Calculated properties

Mg3ZnS3Te (Pm) by r²SCAN+rVV10 -> cell volume V 191.8 Å³, number of atoms in the cell 8
trigonal copper zinc lead oxide (Cu2ZnPbO4) (No. 164) by SevenNet-l3i5 (machine-learned potential) -> cell volume V (Z = 1) 117.6 Å³
Ge3SiO8 (C2/m) by r2SCAN -> cell volume V 213.8 Å³, number of formula units Z 2
rhombohedral mercury cadmium oxide (HgCd2O3) (No. 166) by r2SCAN -> cell volume V (hexagonal axes) 271.6 Å³, number of formula units Z 3, volume per atom 15.09 Å³
orthorhombic intermetallic CaHg5Zn2 (No. 71) by r2SCAN -> cell volume V (Z = 2) 361.6 Å³, volume per atom 22.60 Å³
B20 CoSi by r2SCAN -> cell volume V 84.21 Å³, number of formula units Z 4
tetragonal thorium gold silicide (ThAu2Si2) (No. 139) by r2SCAN -> cell volume V 191.6 Å³, number of formula units Z 2
triclinic TiB4O2N4 (No. 2) by r2SCAN -> cell volume V (Z = 6) 685.1 Å³, volume per atom 10.38 Å³
monoclinic sodium silver gold fluoride (Na3Ag2AuF6) (No. 12) by MS-PBEl -> cell volume V (Z = 2) 388.2 Å³
orthorhombic lithium magnesium indium telluride (LiMg2InTe4) (No. 31) by r²SCAN+rVV10 -> cell volume V (16 atoms) 530.9 Å³
rhombohedral Cu3TeS3Cl (No. 160) by HSE06 -> cell volume V (hexagonal axes) 492.7 Å³, number of atoms in the cell 24, volume per atom 20.53 Å³
rhombohedral zinc tungsten oxide (ZnWO3) (No. 167) by MACE-MPA-0 (machine-learned potential) (remark: doubtful: it relaxed to a cell whose proportions differ from the given one's by over 8%) -> cell volume V (hexagonal axes, 30 atoms) 356.8 Å³, volume per atom 11.89 Å³
orthorhombic intermetallic Ta3W2Ti (No. 35) by PBEsol -> cell volume V 200.8 Å³, number of atoms in the cell 12, volume per atom 16.74 Å³
orthorhombic intermetallic TaPd2 (No. 71) by PET-MAD-S 1.6 (machine-learned potential) (remark: doubtful: it relaxed to a cell whose proportions differ from the given one's by over 8%) -> cell volume V (Z = 2) 93.78 Å³
Co2Ni7PtPd2 (I4mm) by EAM (force field) -> cell volume V 285.2 Å³, number of formula units Z 2, volume per atom 11.88 Å³
orthorhombic iron arsenide (FeAs2) (No. 58) by PBEsol -> cell volume V 87.97 Å³, number of atoms in the cell 6
hexagonal NbB2 by PET-OMat-S (machine-learned potential) -> cell volume V (3 atoms) 28.06 Å³, volume per atom 9.353 Å³
cubic aluminum antimonide (AlSb) (No. 205) by LAK -> cell volume V 454.7 Å³, number of atoms in the cell 16
AgCd2AlO4 (I-42m) by PBEsol+U -> cell volume V (Z = 2) 228.5 Å³, volume per atom 14.28 Å³
orthorhombic yttrium nickel iodide (Y2Ni2I) (No. 63) by r²SCAN+rVV10 -> cell volume V 455.2 Å³, number of formula units Z 4, volume per atom 22.76 Å³
monoclinic lutetium titanium oxide (Lu2Ti2O7) (No. 12) by HSE06 -> cell volume V 312.9 Å³, number of atoms in the cell 22, volume per atom 14.22 Å³
hexagonal perovskite Ba5Ta4O15 by RPBE -> cell volume V 364.3 Å³, number of atoms in the cell 24
tetragonal In (No. 139) by B3LYP -> cell volume V (2 atoms) 58.82 Å³
orthorhombic manganese titanium tantalum oxide (MnTi7Ta2O20) (No. 65) by r²SCAN+U -> cell volume V 650.4 Å³, number of formula units Z 2